Calculated properties

formula, symmetry, case, functional, γ [mJ/(mol K²)]
trigonal VMo2Se2Te4, "P3m1, No. 156", "(0001) biaxial strain, ε_∥ = +2%, ε_⊥ = 0", PBEsol+DMFT, 25.650
rhombohedral CuPtCo3, "R3m, No. 160", -, PBEsol+DMFT, 105.60
hexagonal RuLa, "P63/mmc, No. 194", -, PBEsol+DMFT, 2.222
orthorhombic FeTaHf2, "Fmmm, No. 69", -, PBEsol+DMFT, 18.196
monoclinic AgCuPd4, "C2/m, No. 12", fixed Pd4CuIn cell, PBEsol+DMFT, 17.532
tetragonal AuCoSr2C, "P4/mmm, No. 123", -, PBEsol+DMFT, 45.170
hexagonal PbSn2Ti3Zr3, "P-62m, No. 189", -, PBEsol+DMFT, 18.225
V2W5, C2/m, -, PBEsol+DMFT, 7.518
beta-Cr2N, -, -, PBEsol+DMFT, 12.042
tetragonal NiSbO4, "I41md, No. 109", -, PBEsol+DMFT, 24.948
orthorhombic Al5NiPt2Co2, "Amm2, No. 38", -, PBEsol+DMFT, 16.79
infinite-layer CuBaO2, -, -, PBEsol+DMFT, 1.984
tetragonal Pd3RuGe2Si2, "P4mm, No. 99", -, PBEsol+DMFT, 17.568
orthorhombic In2CoCa, "Cmcm, No. 63", -, PBEsol+DMFT, 11.956
L10 CoNi, P4/mmm, -, PBEsol+DMFT, 40.70
V2AlN, R-3m, -, PBEsol+DMFT, 14.872
CaNi3Al2, P6/mmm, at 8 GPa, PBEsol+DMFT, 4.584
V8CrMo3, C2/m, -, PBEsol+DMFT, 38.06
orthorhombic Ta3VTi2Ge3, "Amm2, No. 38", -, PBEsol+DMFT, 19.908
Sr2VSe4, I4/mmm, -, PBEsol+DMFT, 32.249
orthorhombic WVC2, "Imm2, No. 44", -, PBEsol+DMFT, 10.152
CrCo3, I4/mmm, -, PBEsol+DMFT, 27.748
tetragonal Sn2VTa, "I4mm, No. 107", -, PBEsol+DMFT, 10.476
trigonal Sn6Au3Pd, "P3m1, No. 156", "(0001) biaxial strain, ε = -2.4%", PBEsol+DMFT, 9.33